Simulation summary

monoclinic Tl3WF6 (No. 12)
functional: r2SCAN+U shifted to the HSE06 gap
static refractive index n(0): 1.91
electronic dielectric constant: 3.63
refractive index at a wavelength of 589 nm: 1.98
static electronic birefringence: 0.038
refractive-index anisotropy at 589 nm: 0.073
photon energy hν at the 1 per micron onset of direct absorption: 2.13 eV

La4O4Se2S (Amm2)
functional: r2SCAN shifted to the HSE06 gap
static refractive index n(0): 2.49
electronic dielectric constant: 6.20
refractive index at a wavelength of 589 nm: 2.79
static electronic birefringence: 0.746
refractive-index anisotropy at 589 nm: 1.283
photon energy hν at the 1 per micron onset of direct absorption: 2.65 eV

orthorhombic RbF3 (No. 19)
functional: r2SCAN shifted to the HSE06 gap
static refractive index n(0): 1.72
electronic dielectric constant: 2.95
refractive index at a wavelength of 589 nm: 1.80
static electronic birefringence: 0.356
refractive-index anisotropy at 589 nm: 0.422
ν_d: 12

orthorhombic CaAl2S4 (calcium thioaluminate) (No. 70)
functional: r2SCAN shifted to the HSE06 gap
static refractive index n(0): 2.14
electronic dielectric constant: 4.56
refractive index at a wavelength of 589 nm: 2.20
static electronic birefringence: 0.066
refractive-index anisotropy at 589 nm: 0.074
ν_d: 26

PmYNb2O8 (I-4)
functional: r2SCAN shifted to the HSE06 gap
static refractive index n(0): 2.07
electronic dielectric constant: 4.31
refractive index at a wavelength of 589 nm: 2.12
static electronic birefringence: 0.076
refractive-index anisotropy at 589 nm: 0.083
ν_d: 38

Na2AlBr5 (Cmcm)
functional: r2SCAN+rVV10 shifted to the HSE06 gap
static refractive index n(0): 1.76
electronic dielectric constant: 3.09
refractive index at a wavelength of 589 nm: 1.80
static electronic birefringence: 0.020
refractive-index anisotropy at 589 nm: 0.023
ν_d: 29

C13H5Cl4N2S (P-1)
functional: r2SCAN+rVV10 shifted to the HSE06 gap
static refractive index n(0): 2.02
electronic dielectric constant: 4.07
refractive index at a wavelength of 589 nm: 2.21
static electronic birefringence: 0.701

triclinic FeGa2SnO6 (No. 1)
functional: r2SCAN+U shifted to the HSE06 gap
static refractive index n(0): 2.01
electronic dielectric constant: 4.06
refractive index at a wavelength of 589 nm: 2.06
static electronic birefringence: 0.037
refractive-index anisotropy at 589 nm: 0.044
photon energy hν at the 1 per micron onset of direct absorption: 3.25 eV

trigonal LaIr2O6 (No. 162)
functional: r2SCAN shifted to the HSE06 gap
static refractive index n(0): 3.80
electronic dielectric constant: 14.4
static electronic birefringence: 1.407
refractive-index anisotropy at 589 nm: 1.271
photon energy hν at the 1 per micron onset of direct absorption: 0.87 eV

C14H7ClN4O5 (P-1)
functional: r2SCAN+rVV10 shifted to the HSE06 gap
static refractive index n(0): 1.92
electronic dielectric constant: 3.68
refractive index at a wavelength of 589 nm: 2.01
static electronic birefringence: 0.625
refractive-index anisotropy at 589 nm: 0.742
ν_d: 11

monoclinic SrAg2SnSe2S2 (No. 5)
functional: r2SCAN+rVV10 shifted to the HSE06 gap
static refractive index n(0): 2.62
electronic dielectric constant: 6.85
refractive index at a wavelength of 589 nm: 2.94
static electronic birefringence: 0.237
refractive-index anisotropy at 589 nm: 0.381
photon energy hν at the 1 per micron onset of direct absorption: 2.06 eV

trigonal RbKCeF6 (No. 163)
functional: r2SCAN shifted to the HSE06 gap
static refractive index n(0): 1.42
electronic dielectric constant: 2.03
refractive index at a wavelength of 589 nm: 1.44
static electronic birefringence: 0.030
refractive-index anisotropy at 589 nm: 0.032
ν_d: 50

trigonal SrAlSiH (No. 156)
functional: r2SCAN shifted to the HSE06 gap
static refractive index n(0): 3.32
electronic dielectric constant: 11.0
refractive index at a wavelength of 589 nm: 4.15
static electronic birefringence: 0.292
refractive-index anisotropy at 589 nm: 0.490
photon energy hν at the 1 per micron onset of direct absorption: 1.73 eV

triclinic C2H9ClFeN3O3S (No. 2)
functional: r2SCAN+rVV10 shifted to the HSE06 gap
static refractive index n(0): 2.06
electronic dielectric constant: 4.23
refractive index at a wavelength of 589 nm: 2.26
static electronic birefringence: 0.490
refractive-index anisotropy at 589 nm: 0.721
photon energy hν at the 1 per micron onset of direct absorption: 2.58 eV

rhombohedral Li3SrMnN3 (No. 148)
functional: r2SCAN shifted to the HSE06 gap
static refractive index n(0): 2.37
electronic dielectric constant: 5.61
refractive index at a wavelength of 589 nm: 2.55
static electronic birefringence: 0.250
refractive-index anisotropy at 589 nm: 0.314
photon energy hν at the 1 per micron onset of direct absorption: 2.69 eV

Cs2BaPb2S4 (C2/m)
functional: r2SCAN+rVV10 shifted to the HSE06 gap
static refractive index n(0): 2.36
electronic dielectric constant: 5.56
refractive index at a wavelength of 589 nm: 2.62
static electronic birefringence: 0.160
refractive-index anisotropy at 589 nm: 0.252
photon energy hν at the 1 per micron onset of direct absorption: 2.16 eV

orthorhombic KBa2NpS5 (No. 71)
functional: r2SCAN+rVV10 shifted to the HSE06 gap
static refractive index n(0): 2.33
electronic dielectric constant: 5.44
refractive index at a wavelength of 589 nm: 2.56
static electronic birefringence: 0.123
refractive-index anisotropy at 589 nm: 0.492
photon energy hν at the 1 per micron onset of direct absorption: 1.68 eV

C26H32N2O2 (P1)
functional: r2SCAN+rVV10 shifted to the HSE06 gap
static refractive index n(0): 1.74
electronic dielectric constant: 3.04
refractive index at a wavelength of 589 nm: 1.81
static electronic birefringence: 0.336
refractive-index anisotropy at 589 nm: 0.433
ν_d: 12

triclinic C13H4F5N (No. 2)
functional: r2SCAN+rVV10 shifted to the HSE06 gap
static refractive index n(0): 1.95
electronic dielectric constant: 3.79
refractive index at a wavelength of 589 nm: 2.11
static electronic birefringence: 0.854
refractive-index anisotropy at 589 nm: 1.066
photon energy hν at the 1 per micron onset of direct absorption: 2.57 eV

orthorhombic Sr3AlP3 (No. 64)
functional: r2SCAN+rVV10 shifted to the HSE06 gap
static refractive index n(0): 2.69
electronic dielectric constant: 7.21
refractive index at a wavelength of 589 nm: 3.18
static electronic birefringence: 0.077
refractive-index anisotropy at 589 nm: 0.232
photon energy hν at the 1 per micron onset of direct absorption: 2.03 eV

trigonal RbNaGeF6 (No. 149)
functional: r2SCAN shifted to the HSE06 gap
static refractive index n(0): 1.34
electronic dielectric constant: 1.80
refractive index at a wavelength of 589 nm: 1.35
static electronic birefringence: 0.001
refractive-index anisotropy at 589 nm: 0.001
ν_d: 110

trigonal CaAcReO6 (No. 149)
functional: r2SCAN shifted to the HSE06 gap
static refractive index n(0): 2.16
electronic dielectric constant: 4.67
refractive index at a wavelength of 589 nm: 2.27
static electronic birefringence: 0.010
refractive-index anisotropy at 589 nm: 0.003
ν_d: 14

C7H3AgN2O6 (P21/c)
functional: r2SCAN+rVV10 shifted to the HSE06 gap
static refractive index n(0): 1.93
electronic dielectric constant: 3.71
refractive index at a wavelength of 589 nm: 2.02
static electronic birefringence: 0.324
refractive-index anisotropy at 589 nm: 0.323
photon energy hν at the 1 per micron onset of direct absorption: 2.39 eV

monoclinic Ca2LuSbO6 (No. 12)
functional: r2SCAN shifted to the HSE06 gap
static refractive index n(0): 1.88
electronic dielectric constant: 3.53
refractive index at a wavelength of 589 nm: 1.90
static electronic birefringence: 0.020
refractive-index anisotropy at 589 nm: 0.020
ν_d: 47

trigonal CsMnPuCl6 (No. 149)
functional: r2SCAN+U+rVV10 shifted to the HSE06 gap
static refractive index n(0): 1.60
electronic dielectric constant: 2.56
refractive index at a wavelength of 589 nm: 1.62
static electronic birefringence: 0.022
refractive-index anisotropy at 589 nm: 0.024
ν_d: 52

monoclinic Ra2AcTaO6 (No. 12)
functional: r2SCAN shifted to the HSE06 gap
static refractive index n(0): 2.01
electronic dielectric constant: 4.04
refractive index at a wavelength of 589 nm: 2.05
static electronic birefringence: 0.011
refractive-index anisotropy at 589 nm: 0.012
ν_d: 38

orthorhombic Sr2FeGe2O7 (No. 18)
functional: r2SCAN+U shifted to the HSE06 gap
static refractive index n(0): 1.75
electronic dielectric constant: 3.08
refractive index at a wavelength of 589 nm: 1.79
static electronic birefringence: 0.034
refractive-index anisotropy at 589 nm: 0.030
photon energy hν at the 1 per micron onset of direct absorption: 3.87 eV

Y3CrO6 (R-3)
functional: r2SCAN+U shifted to the HSE06 gap
static refractive index n(0): 1.93
electronic dielectric constant: 3.71
refractive index at a wavelength of 589 nm: 1.96
static electronic birefringence: 0.020
refractive-index anisotropy at 589 nm: 0.021
ν_d: 44

TlBa2Cr2F11 (I4/mmm)
functional: r2SCAN+U shifted to the HSE06 gap
static refractive index n(0): 1.55
electronic dielectric constant: 2.41
refractive index at a wavelength of 589 nm: 1.57
static electronic birefringence: 0.006
refractive-index anisotropy at 589 nm: 0.006
ν_d: 64

monoclinic K5SbO5 (No. 5)
functional: r2SCAN shifted to the HSE06 gap
static refractive index n(0): 1.68
electronic dielectric constant: 2.81
refractive index at a wavelength of 589 nm: 1.72
static electronic birefringence: 0.071
refractive-index anisotropy at 589 nm: 0.084
ν_d: 22

RbS2AtO8 (C2/m)
functional: r2SCAN shifted to the HSE06 gap
static refractive index n(0): 1.71
electronic dielectric constant: 2.92
refractive index at a wavelength of 589 nm: 1.75
static electronic birefringence: 0.275
refractive-index anisotropy at 589 nm: 0.312
ν_d: 25

monoclinic Ba2Cu3VS6 (No. 15)
functional: r2SCAN shifted to the HSE06 gap
static refractive index n(0): 2.76
electronic dielectric constant: 7.62
refractive index at a wavelength of 589 nm: 3.21
static electronic birefringence: 0.222
refractive-index anisotropy at 589 nm: 0.357
photon energy hν at the 1 per micron onset of direct absorption: 1.72 eV